Calculated properties

SrIn2As2O7 (space group R32, #155) by r2SCAN shifted to the HSE06 gap -> index of refraction at 589 nm for light polarized perpendicular to the c-axis 1.83, refractive index n_c at 589 nm 1.75
ordered MgIn0.5Al0.5F4 (space group C2/m, #12) by r2SCAN shifted to the HSE06 gap -> refractive index (589 nm, 35° from c) 1.55, refractive index at 589 nm in a direction 53° from the a axis 1.58, index of refraction along b at a wavelength of 589 nm 1.64